Simulation summary

Bi4Fe5LaO15 [No. 1] by r2SCAN+U => d33,max 53.2 pC/N, maximum longitudinal piezoelectric stress coefficient 4.87 C/m², maximum e31,f 4.20 C/m², hydrostatic piezoelectric charge coefficient 24.6 pC/N, highest piezoelectric charge constant in shear 101.45 pC/N